First-principles data

film of tetragonal Sn(110) on α-Po(100) / r2SCAN+rVV10 / work of separation: 0.822 J/m² / shortest distance across: 3.05 Å / contact potential: -0.0755 eV
TiAl(101) on PtCoO2(01−12) / r2SCAN+rVV10 (remark: this method failed its lab check) / work of separation: 3.83 J/m² / work of adhesion (at most twice the metal's surface energy): 3.83 J/m² / contact angle: 29 degrees
film of cubic NaCl(100) on tetragonal CdSnAs2(100) / r2SCAN+rVV10 / work of separation: 0.118 J/m² / shortest distance across: 3.16 Å / interface dipole: -0.0139 eV
P63/mmc LiNbO2(0001) on P42/mnm TiO2(110) / r2SCAN+rVV10 / work of separation: 1.08 J/m² / shortest distance across: 1.91 Å / interface dipole: -3.37 eV
Tl(0001) on Y2SiO5(001) / r2SCAN+rVV10 (remark: this method failed a lab check: a work of adhesion's change between two substrates) / work of separation: 0.64 J/m² / work of adhesion (at most twice the metal's surface energy): 0.64 J/m² / contact angle: 69 degrees
film of cubic InP(110) on hexagonal BN(0001) / r2SCAN+rVV10 / work of separation: 0.25 J/m² / shortest distance across: 3.40 Å / interface dipole: 0.29 eV
film of tetragonal Cu2HgSiTe4(001) on tetragonal AcOBr(001) / r2SCAN+rVV10 / work of separation: 0.377 J/m² / shortest distance across: 2.78 Å / interface dipole: 0.0598 eV
film of trigonal Te(10-10) on zinc-blende ZnTe(110) / r2SCAN+rVV10 / work of separation: 0.38 J/m² / shortest distance across: 2.92 Å / interface dipole: -0.51 eV